First-principles data

PbGeSi14C4 (P1) was studied in DFT-LDA (remark: doubtful: it includes the strain energy of another functional's geometry), where its ΔH_mix relative to GeSi7C2 (Cm) and PbSi7C2 (Cm) equals 0.605 meV/atom.